Simulation summary

| Crystal | Space group | Functional | σ_a/τ (undoped, 600 K) [×10¹⁸ per Ω m s] | σ_a/τ (undoped, 900 K) [×10¹⁸ per Ω m s] | Intrinsic c-axis conductivity per unit relaxation time (σ_c/τ) at T = 600 K [×10¹⁸ per Ω m s] | Intrinsic c-axis conductivity per unit relaxation time (σ_c/τ) at T = 900 K [×10¹⁸ per Ω m s] |
|---|---|---|---|---|---|---|
| tetragonal CuIn2PS2 | I-4m2 | HSE06+SOC | 0.00034 | 0.016 | 0.00037 | 0.017 |